First-principles data

Calculations on Zn2SiO4 phase II with rigid-ion Morse (force field) yield a unit cell volume (28 atoms) of 317.2 Å³.
Calculations on Y2ScAlO6 [R3] with DFT (r2SCAN) yield a unit-cell volume (hexagonal axes, 30 atoms) of 344.7 Å³.
With DFT (r2SCAN), we obtain for BaCuRuAs2 [No. 119] a unit cell volume of 213.5 Å³, a number of formula units Z of 2 and a volume per atom of 21.35 Å³.
With PBE+U, we obtain for GdAgTi2O6 [Pmc21] a volume of the conventional unit cell (Z = 2) of 235.0 Å³.
Calculations on CaAlBSnO6 [No. 146] with DFT (PBEsol) yield a volume of the unit cell (hexagonal axes) of 353.8 Å³, a number of formula units Z of 3 and a volume per atom of 11.79 Å³.
With DFT (LDA), we obtain for ordered InSb0.75P0.25 [No. 215] a unit cell volume (8 atoms) of 249.2 Å³.
With DFT (r2SCAN), we obtain for K4P2O7 [No. 194] a volume of the unit cell of 451.1 Å³ and a number of atoms in the cell of 26.
With DFT (r2SCAN), we obtain for FeCoB [Ima2] a cell volume of 106.2 Å³, a number of atoms in the cell of 12 and a volume per atom of 8.850 Å³.